[r²SCAN] monoclinic Cs4Ac3YTe8 (C2/m, monoclinic): unit cell volume (32 atoms) = 1437 Å³